{"formula": "Mg2ZnTe3O12", "sg": "P-31m", "xc": "DFT-HSE06", "volume of the conventional unit cell (Z = 2) [Å³]": 398.5}
{"formula": "tetragonal ZnRh3Nb2", "sg": "#123", "xc": "DFT-r2SCAN", "volume of the conventional unit cell (6 atoms) [Å³]": 89.40}
{"formula": "orthorhombic CuLaCa", "sg": "#63", "xc": "DFT-r2SCAN", "volume of the conventional unit cell [Å³]": 371.7, "number of atoms in the cell": 12}
{"formula": "trigonal PtNi", "sg": "#156", "xc": "PET-OMat-S (machine-learned potential)", "volume of the conventional unit cell [Å³]": 80.99, "number of formula units Z": 3}
{"formula": "Ni7Al2Ga2", "sg": "P-6m2", "xc": "DFT-PBE", "volume of the conventional unit cell (11 atoms) [Å³]": 137.3, "volume per atom [Å³]": 12.48}
{"formula": "Ca4Al8TeSe15", "sg": "P2", "xc": "DFT-r2SCAN", "volume of the conventional unit cell [Å³]": 724.4, "number of formula units Z": 1, "volume per atom [Å³]": 25.87}
{"formula": "Hg4SSe2Te", "sg": "R3m", "xc": "N12", "volume of the conventional unit cell (hexagonal axes, 24 atoms) [Å³]": 720.1}
{"formula": "Hf3TiO8", "sg": "Pm-3m", "xc": "r²SCAN+rVV10", "volume of the conventional unit cell (12 atoms) [Å³]": 123.0}
{"formula": "zinc-blende boron phosphide", "xc": "DFT-HSE06", "volume of the conventional unit cell (8 atoms) [Å³]": 92.64}
{"formula": "In2CrSbO8", "sg": "Cmmm", "xc": "r²SCAN+U", "volume of the conventional unit cell [Å³]": 279.8, "number of atoms in the cell": 24}
{"formula": "monoclinic SrGeAs2O8", "sg": "#12", "xc": "CAM-B3LYP", "volume of the conventional unit cell [Å³]": 320.2, "number of formula units Z": 2}
{"formula": "trigonal Cs2Sb2Al2O7", "sg": "#164", "xc": "DFT-PBEsol", "volume of the conventional unit cell [Å³]": 251.5, "number of atoms in the cell": 13}
{"formula": "B2 PdCu", "sg": "Pm-3m", "xc": "MS-B86bl", "volume of the conventional unit cell (Z = 1) [Å³]": 26.30}
{"formula": "rhombohedral FeNaO3", "sg": "#167", "xc": "DFT-r2SCAN", "volume of the conventional unit cell (hexagonal axes, 30 atoms) [Å³]": 301.8}
{"formula": "cubic barium titanate", "xc": "DFT (LDA)", "volume of the conventional unit cell (Z = 1) [Å³]": 61.45}
{"formula": "orthorhombic NiIrLaCa", "sg": "#38", "xc": "vdW-DF-cx", "volume of the conventional unit cell [Å³]": 174.9, "number of formula units Z": 2}